Calculated properties

Task: estimate the r²SCAN result for La3YIn2Se3S3 (#8).
Answer: average distance from the In site to its 6 nearest neighbors 3.132 angstrom